Computed values

According to r²SCAN+U+rVV10, rhombohedral Br8CdMn3 (space group #166) has a heat capacity at 50 K and constant volume of 138 J/(mol K), a heat capacity at 100 K and constant volume of 234 J/(mol K), a heat capacity at 200 K and constant volume of 280 J/(mol K), a heat capacity at 298 K and constant volume of 290 J/(mol K), a heat capacity at 600 K and constant volume of 298 J/(mol K) and a heat capacity at 1000 K and constant volume of 299 J/(mol K).